Simulation summary

| Formula | Space group | Theory | Result |
|---|---|---|---|
| Y10B2Br15 | P-1 | r²SCAN+rVV10 | Drude plasma energy ħΩ_p 1.09 eV; rms Fermi velocity ⟨v_F²⟩^(1/2) 1.97 ×10⁵ m/s; bulk resistivity × electron mean free path 85.5 ×10⁻¹⁶ Ω m²; minimum plasma frequency 0.65 eV; maximum Drude plasma frequency 1.46 eV; resistivity scaling figure of merit ρλ for the best axis 51.0 ×10⁻¹⁶ Ω m² |
| IrTi | Cmcm, #63 | DFT-r2SCAN | Drude plasma energy ħΩ_p 3.70 eV; rms Fermi velocity ⟨v_F²⟩^(1/2) 3.25 ×10⁵ m/s; bulk resistivity × electron mean free path 14.5 ×10⁻¹⁶ Ω m²; minimum plasma frequency 3.35 eV; maximum Drude plasma frequency 4.05 eV; resistivity scaling figure of merit ρλ for the best axis 10.8 ×10⁻¹⁶ Ω m² |
| Ca₂Pt₄SbSn₃ | P4̄m2, #115 | DFT-r2SCAN | Drude plasma energy ħΩ_p 4.57 eV; rms Fermi velocity ⟨v_F²⟩^(1/2) 6.74 ×10⁵ m/s; bulk resistivity × electron mean free path 16.6 ×10⁻¹⁶ Ω m²; minimum plasma frequency 2.26 eV; maximum Drude plasma frequency 5.36 eV; resistivity scaling figure of merit ρλ for the best axis 11.9 ×10⁻¹⁶ Ω m² |
| Ba₈P₅ | C2/m, #12 | r²SCAN+rVV10 | Drude plasma energy ħΩ_p 0.62 eV; rms Fermi velocity ⟨v_F²⟩^(1/2) 1.79 ×10⁵ m/s; bulk resistivity × electron mean free path 256 ×10⁻¹⁶ Ω m²; minimum plasma frequency 0.45 eV; maximum Drude plasma frequency 0.79 eV; resistivity scaling figure of merit ρλ for the best axis 157 ×10⁻¹⁶ Ω m² |
| CaPPd₂ | Pnma, #62 | DFT-r2SCAN | Drude plasma energy ħΩ_p 2.44 eV; rms Fermi velocity ⟨v_F²⟩^(1/2) 3.19 ×10⁵ m/s; bulk resistivity × electron mean free path 28.3 ×10⁻¹⁶ Ω m²; minimum plasma frequency 1.62 eV; maximum Drude plasma frequency 3.19 eV; resistivity scaling figure of merit ρλ for the best axis 18.3 ×10⁻¹⁶ Ω m² |
| Al₃La₃Zn₂ | Cmcm, #63 | DFT-r2SCAN | Drude plasma energy ħΩ_p 1.58 eV; rms Fermi velocity ⟨v_F²⟩^(1/2) 2.60 ×10⁵ m/s; bulk resistivity × electron mean free path 56.4 ×10⁻¹⁶ Ω m²; minimum plasma frequency 1.43 eV; maximum Drude plasma frequency 1.81 eV; resistivity scaling figure of merit ρλ for the best axis 43.3 ×10⁻¹⁶ Ω m² |
| Au₈InSb₂ | P1̄, #2 | DFT-r2SCAN | Drude plasma energy ħΩ_p 4.24 eV; rms Fermi velocity ⟨v_F²⟩^(1/2) 6.81 ×10⁵ m/s; bulk resistivity × electron mean free path 20.2 ×10⁻¹⁶ Ω m²; minimum plasma frequency 3.70 eV; maximum Drude plasma frequency 4.51 eV; resistivity scaling figure of merit ρλ for the best axis 18.1 ×10⁻¹⁶ Ω m² |
| Au₅Ca₆Zn | Immm, #71 | DFT-r2SCAN | Drude plasma energy ħΩ_p 5.53 eV; rms Fermi velocity ⟨v_F²⟩^(1/2) 6.38 ×10⁵ m/s; bulk resistivity × electron mean free path 11.5 ×10⁻¹⁶ Ω m²; minimum plasma frequency 5.13 eV; maximum Drude plasma frequency 5.84 eV; resistivity scaling figure of merit ρλ for the best axis 10.2 ×10⁻¹⁶ Ω m² |
| PbTaS2 | P63/mmc | DFT-r2SCAN | Drude plasma energy ħΩ_p 4.47 eV; rms Fermi velocity ⟨v_F²⟩^(1/2) 7.44 ×10⁵ m/s; bulk resistivity × electron mean free path 22.1 ×10⁻¹⁶ Ω m²; minimum plasma frequency 2.69 eV; maximum Drude plasma frequency 5.14 eV; resistivity scaling figure of merit ρλ for the best axis 17.4 ×10⁻¹⁶ Ω m² |
| OSiY₃ | Pnma, #62 | DFT-r2SCAN | Drude plasma energy ħΩ_p 1.48 eV; rms Fermi velocity ⟨v_F²⟩^(1/2) 2.54 ×10⁵ m/s; bulk resistivity × electron mean free path 64.5 ×10⁻¹⁶ Ω m²; minimum plasma frequency 1.25 eV; maximum Drude plasma frequency 1.67 eV; resistivity scaling figure of merit ρλ for the best axis 53.9 ×10⁻¹⁶ Ω m² |
| CuSiY | P6₃/mmc, #194 | DFT-r2SCAN | Drude plasma energy ħΩ_p 2.85 eV; rms Fermi velocity ⟨v_F²⟩^(1/2) 3.62 ×10⁵ m/s; bulk resistivity × electron mean free path 27.1 ×10⁻¹⁶ Ω m²; minimum plasma frequency 2.11 eV; maximum Drude plasma frequency 3.16 eV; resistivity scaling figure of merit ρλ for the best axis 24.6 ×10⁻¹⁶ Ω m² |
| LaScFe2Ge2C | Cm | DFT-r2SCAN | Drude plasma energy ħΩ_p 1.04 eV; rms Fermi velocity ⟨v_F²⟩^(1/2) 1.82 ×10⁵ m/s; bulk resistivity × electron mean free path 90.2 ×10⁻¹⁶ Ω m²; minimum plasma frequency 0.99 eV; maximum Drude plasma frequency 1.08 eV; resistivity scaling figure of merit ρλ for the best axis 86.1 ×10⁻¹⁶ Ω m² |
| 1T-niobium ditelluride | - | r²SCAN+rVV10 | Drude plasma energy ħΩ_p 3.37 eV; rms Fermi velocity ⟨v_F²⟩^(1/2) 4.49 ×10⁵ m/s; bulk resistivity × electron mean free path 20.6 ×10⁻¹⁶ Ω m²; minimum plasma frequency 1.40 eV; maximum Drude plasma frequency 4.01 eV; resistivity scaling figure of merit ρλ for the best axis 14.8 ×10⁻¹⁶ Ω m² |
| alpha-AlB₄Yb | - | DFT-r2SCAN | Drude plasma energy ħΩ_p 3.01 eV; rms Fermi velocity ⟨v_F²⟩^(1/2) 3.37 ×10⁵ m/s; bulk resistivity × electron mean free path 21.1 ×10⁻¹⁶ Ω m²; minimum plasma frequency 2.13 eV; maximum Drude plasma frequency 4.25 eV; resistivity scaling figure of merit ρλ for the best axis 11.5 ×10⁻¹⁶ Ω m² |
| UPtAl | P-62m | DFT-r2SCAN | Drude plasma energy ħΩ_p 1.59 eV; rms Fermi velocity ⟨v_F²⟩^(1/2) 1.86 ×10⁵ m/s; bulk resistivity × electron mean free path 39.8 ×10⁻¹⁶ Ω m²; minimum plasma frequency 1.35 eV; maximum Drude plasma frequency 1.98 eV; resistivity scaling figure of merit ρλ for the best axis 24.3 ×10⁻¹⁶ Ω m² |
| CrIr₄Ti₅ | P4/mmm, #123 | DFT-r2SCAN | Drude plasma energy ħΩ_p 4.19 eV; rms Fermi velocity ⟨v_F²⟩^(1/2) 3.42 ×10⁵ m/s; bulk resistivity × electron mean free path 10.0 ×10⁻¹⁶ Ω m²; minimum plasma frequency 1.58 eV; maximum Drude plasma frequency 5.01 eV; resistivity scaling figure of merit ρλ for the best axis 7.08 ×10⁻¹⁶ Ω m² |
| Hf2Fe3Ru | P63/mmc | DFT-r2SCAN | Drude plasma energy ħΩ_p 2.86 eV; rms Fermi velocity ⟨v_F²⟩^(1/2) 3.06 ×10⁵ m/s; bulk resistivity × electron mean free path 19.6 ×10⁻¹⁶ Ω m²; minimum plasma frequency 2.42 eV; maximum Drude plasma frequency 3.57 eV; resistivity scaling figure of merit ρλ for the best axis 12.6 ×10⁻¹⁶ Ω m² |
| CeCm₄N₅ | R3̄m, #166 | DFT-r2SCAN | Drude plasma energy ħΩ_p 1.99 eV; rms Fermi velocity ⟨v_F²⟩^(1/2) 3.63 ×10⁵ m/s; bulk resistivity × electron mean free path 55.8 ×10⁻¹⁶ Ω m²; minimum plasma frequency 1.09 eV; maximum Drude plasma frequency 2.31 eV; resistivity scaling figure of merit ρλ for the best axis 41.0 ×10⁻¹⁶ Ω m² |
| GeHfNb | I4/mmm, #139 | DFT-r2SCAN | Drude plasma energy ħΩ_p 4.54 eV; rms Fermi velocity ⟨v_F²⟩^(1/2) 5.62 ×10⁵ m/s; bulk resistivity × electron mean free path 14.5 ×10⁻¹⁶ Ω m²; minimum plasma frequency 3.99 eV; maximum Drude plasma frequency 4.80 eV; resistivity scaling figure of merit ρλ for the best axis 13.5 ×10⁻¹⁶ Ω m² |
| AlHfRh₂ | I4/mmm, #139 | DFT-r2SCAN | Drude plasma energy ħΩ_p 4.82 eV; rms Fermi velocity ⟨v_F²⟩^(1/2) 7.08 ×10⁵ m/s; bulk resistivity × electron mean free path 15.3 ×10⁻¹⁶ Ω m²; minimum plasma frequency 2.05 eV; maximum Drude plasma frequency 7.83 eV; resistivity scaling figure of merit ρλ for the best axis 5.99 ×10⁻¹⁶ Ω m² |
| Ir₃La₂P₄Ru | P4̄m2, #115 | DFT-r2SCAN | Drude plasma energy ħΩ_p 3.54 eV; rms Fermi velocity ⟨v_F²⟩^(1/2) 4.62 ×10⁵ m/s; bulk resistivity × electron mean free path 19.2 ×10⁻¹⁶ Ω m²; minimum plasma frequency 2.14 eV; maximum Drude plasma frequency 4.06 eV; resistivity scaling figure of merit ρλ for the best axis 14.6 ×10⁻¹⁶ Ω m² |
| AgIn₂Na₃ | Fd3̄m, #227 | DFT-r2SCAN | Drude plasma energy ħΩ_p 2.50 eV; rms Fermi velocity ⟨v_F²⟩^(1/2) 3.82 ×10⁵ m/s; bulk resistivity × electron mean free path 33.7 ×10⁻¹⁶ Ω m² |
| O₉Pt₃Sr₂ | I23, #197 | DFT-r2SCAN | Drude plasma energy ħΩ_p 0.46 eV; rms Fermi velocity ⟨v_F²⟩^(1/2) 0.54 ×10⁵ m/s; bulk resistivity × electron mean free path 148 ×10⁻¹⁶ Ω m²; spin polarization of the current -99 % |
| As₂GeNi₇Sn₂ | I4/mmm, #139 | DFT-r2SCAN | Drude plasma energy ħΩ_p 4.00 eV; rms Fermi velocity ⟨v_F²⟩^(1/2) 5.56 ×10⁵ m/s; bulk resistivity × electron mean free path 18.2 ×10⁻¹⁶ Ω m²; minimum plasma frequency 1.42 eV; maximum Drude plasma frequency 4.79 eV; resistivity scaling figure of merit ρλ for the best axis 12.7 ×10⁻¹⁶ Ω m² |